Y5P4Se (Immm) was studied in r2SCAN meta-GGA, where its average Bader charge of Y equals 1.84 e, its average Bader charge of P equals -1.93 e and its average Bader charge of Se equals -1.47 e.

Within r²SCAN+rVV10, FrGa3Cl8 (C2/m) is found to have an average Bader charge of Fr of 0.91 e, an average Bader charge of Ga of 1.37 e and an average Bader charge of Cl of -0.63 e.

Within r2SCAN meta-GGA, Pd5Au6Sn (Immm) is found to have an average Bader charge of Pd of 0.00 e, an average Bader charge of Au of -0.16 e and an average Bader charge of Sn of 0.96 e.

Y6IrTe2 (P-62m) was studied in r²SCAN+rVV10, where its average Bader charge of Y equals 1.17 e, its average Bader charge of Ir equals -3.28 e and its average Bader charge of Te equals -1.86 e.

EuSi2 (europium disilicide) (P6/mmm) was studied in r2SCAN meta-GGA, where its average Bader charge of Eu equals 1.25 e and its average Bader charge of Si equals -0.62 e.

Within r2SCAN meta-GGA, FePd4Cu3 (P4/mmm) is found to have an average Bader charge of Fe of 0.82 e, an average Bader charge of Pd of -0.36 e and an average Bader charge of Cu of 0.21 e.

Within r2SCAN meta-GGA, TiW4B6 (Cmmm) is found to have an average Bader charge of Ti of 1.53 e, an average Bader charge of W of 0.79 e and an average Bader charge of B of -0.78 e.

Li3Mg(CO3)(PO4) (P21) was studied in r2SCAN meta-GGA, where its average Bader charge of Li equals 0.91 e, its average Bader charge of Mg equals 1.77 e, its average Bader charge of C equals 2.36 e, its average Bader charge of P equals 3.88 e and its average Bader charge of O equals -1.54 e.

La2Au4Ge3Bi (P-4m2) was studied in r2SCAN meta-GGA, where its average Bader charge of La equals 1.66 e, its average Bader charge of Au equals -0.87 e, its average Bader charge of Ge equals 0.00 e and its average Bader charge of Bi equals 0.17 e.

Within r²SCAN+rVV10, BiHgCl3 (P-1) is found to have an average Bader charge of Bi of 1.54 e, an average Bader charge of Hg of 0.28 e and an average Bader charge of Cl of -0.61 e.

covellite copper(II) sulfide (P63/mmc) was studied in r2SCAN meta-GGA, where its average Bader charge of Cu equals 0.56 e and its average Bader charge of S equals -0.56 e.

BaIr2Cu (R3m) was studied in r2SCAN meta-GGA, where its average Bader charge of Ba equals 1.33 e, its average Bader charge of Ir equals -0.66 e and its average Bader charge of Cu equals -0.01 e.

Hf3Ni2Rh (Cmmm) was studied in r2SCAN meta-GGA, where its average Bader charge of Hf equals 1.47 e, its average Bader charge of Ni equals -1.38 e and its average Bader charge of Rh equals -1.67 e.

Within r2SCAN meta-GGA, V3Cr2Al (P4/mmm) is found to have an average Bader charge of V of 0.38 e, an average Bader charge of Cr of -0.45 e and an average Bader charge of Al of -0.24 e.

LaYPS (R3m) was studied in r2SCAN meta-GGA, where its average Bader charge of La equals 1.62 e, its average Bader charge of Y equals 1.84 e, its average Bader charge of P equals -1.92 e and its average Bader charge of S equals -1.54 e.

Y2PtCuGa4 (Amm2) was studied in r2SCAN meta-GGA, where its average Bader charge of Y equals 1.66 e, its average Bader charge of Pt equals -1.66 e, its average Bader charge of Cu equals -0.69 e and its average Bader charge of Ga equals -0.24 e.

CdS (cadmium sulfide) (I4/m) was studied in r²SCAN+rVV10, where its average Bader charge of Cd equals 0.95 e and its average Bader charge of S equals -0.95 e.

Within r2SCAN meta-GGA, Y2Ge (P-62m) is found to have an average Bader charge of Y of 1.25 e and an average Bader charge of Ge of -2.49 e.

Within r2SCAN meta-GGA, BaAu3In3 (Pmmn) is found to have an average Bader charge of Ba of 1.33 e, an average Bader charge of Au of -0.91 e and an average Bader charge of In of 0.47 e.

TaO2 (tantalum dioxide) (P21/c) was studied in r2SCAN meta-GGA, where its average Bader charge of Ta equals 2.57 e and its average Bader charge of O equals -1.28 e.

Ti5Pd6Zn (Immm) was studied in r2SCAN meta-GGA, where its average Bader charge of Ti equals 1.30 e, its average Bader charge of Pd equals -1.12 e and its average Bader charge of Zn equals 0.19 e.

Within r2SCAN meta-GGA, CaHfS3 (Pnma) is found to have an average Bader charge of Ca of 1.55 e, an average Bader charge of Hf of 2.27 e and an average Bader charge of S of -1.27 e.

Within r2SCAN meta-GGA, CaMgPt2Ga (I-4m2) is found to have an average Bader charge of Ca of 1.46 e, an average Bader charge of Mg of 1.59 e, an average Bader charge of Pt of -1.67 e and an average Bader charge of Ga of 0.30 e.

Within r²SCAN+rVV10, TlAcMnSe3 (P21/m) is found to have an average Bader charge of Tl of 0.58 e, an average Bader charge of Mn of 1.03 e, an average Bader charge of Ac of 1.99 e and an average Bader charge of Se of -1.20 e.

SrMgCo2F8 (P2/m) was studied in r²SCAN+U, where its average Bader charge of Sr equals 1.72 e, its average Bader charge of Mg equals 1.80 e, its average Bader charge of Co equals 1.55 e and its average Bader charge of F equals -0.83 e.

Ca4H5Si3B5O20 (P1) was studied in r2SCAN meta-GGA, where its average Bader charge of Ca equals 1.65 e, its average Bader charge of H equals 0.60 e, its average Bader charge of Si equals 3.32 e, its average Bader charge of B equals 2.43 e and its average Bader charge of O equals -1.59 e.

Within r2SCAN meta-GGA, YAg4Ga2 (Cmmm) is found to have an average Bader charge of Y of 1.71 e, an average Bader charge of Ag of -0.26 e and an average Bader charge of Ga of -0.33 e.

W3RhB3 (Cmcm) was studied in r2SCAN meta-GGA, where its average Bader charge of W equals 0.90 e, its average Bader charge of Rh equals -0.68 e and its average Bader charge of B equals -0.67 e.

UTcNi2 (P4/mmm) was studied in r2SCAN meta-GGA, where its average Bader charge of U equals 0.99 e, its average Bader charge of Tc equals -0.27 e and its average Bader charge of Ni equals -0.36 e.

Within r2SCAN meta-GGA, LaYPdAg (Amm2) is found to have an average Bader charge of La of 1.35 e, an average Bader charge of Y of 1.61 e, an average Bader charge of Pd of -1.61 e and an average Bader charge of Ag of -1.35 e.

Pd3In2Bi2 (R-3m) was studied in r²SCAN+rVV10, where its average Bader charge of Pd equals -0.58 e, its average Bader charge of In equals 0.63 e and its average Bader charge of Bi equals 0.24 e.

C6H12N6O9Pb (P-1) was studied in r²SCAN+rVV10, where its average Bader charge of Pb equals 1.53 e, its average Bader charge of C equals 0.93 e, its average Bader charge of O equals -0.81 e, its average Bader charge of N equals -0.56 e and its average Bader charge of H equals 0.29 e.